Zn7PbGe8As16 (No. 1) by DFT-HSE06 => volume of the conventional unit cell 754.9 Å³, number of formula units Z 1
LiPaBr5 (No. 15) by r²SCAN+rVV10 => cell volume 974.4 Å³, number of atoms in the cell 28
CaNiIn3 (Pmma) by DFT-r2SCAN => volume of the conventional unit cell 439.6 Å³, number of atoms in the cell 20
PdCoO2 delafossite by DFT-PBEsol => volume of the unit cell (hexagonal axes, 12 atoms) 120.9 Å³
La3SiO (No. 62) by DFT-r2SCAN => unit cell volume 507.0 Å³, number of atoms in the cell 20, volume per atom 25.35 Å³
Zn2Cd2SeTe3 (No. 38) by r²SCAN+SOC => cell volume 483.3 Å³, number of formula units Z 2, volume per atom 30.20 Å³
Cs2CaMgSb2 (No. 115) by DFT-r2SCAN => unit-cell volume (6 atoms) 240.9 Å³, volume per atom 40.15 Å³
NaCl-type VH by AM05 => unit-cell volume 59.61 Å³, number of atoms in the cell 8